Calculated properties

When Sn on Sb's site in Na2AuSb in Cmcm (in the growth that favours it most) is calculated with r²SCAN+rVV10 with HSE06 band edges, the formation energy with the Fermi level at midgap is 0.68 eV.